Computed values

When Li₂ThAs₂ (lithium thorium arsenide) (P3̄m1) is calculated with PBEsol, the cell volume V is 108.4 Å³ and the number of atoms in the cell is 5.
When Cu₂GeTe₄Zn (I4̄) is calculated with PBEsol, the unit cell volume is 425.1 Å³, the number of atoms in the cell is 16 and the volume per atom is 26.57 Å³.